We ran PBEsol on antifluorite potassium telluride (biaxial ε<sub>∥</sub> = +2%, (001) plane) and found that its crystallographic density D<sub>x</sub> is 2.530 g cm⁻³, its mean distance to the closest neighbouring atom is 3.528 angstrom, its shortest Te–X distance (X in the first shell) is 3.528 angstrom, its longest Te bond length in the first coordination shell is 3.528 angstrom and its perpendicular strain ε<sub>⊥</sub> along the (001) normal is -1.528 %. In experiments on unstrained K2Te (Fm-3m), the density is 2.5 g/cm³.